Simulation summary

Y$_{2}$Sb (Pnma) was studied in SevenNet-l3i5 (machine-learned potential) (remark: doubtful: it relaxed to a cell whose proportions differ from the given one's by over 8%), where its unit cell volume (Z = 4) equals 345.8 Å³.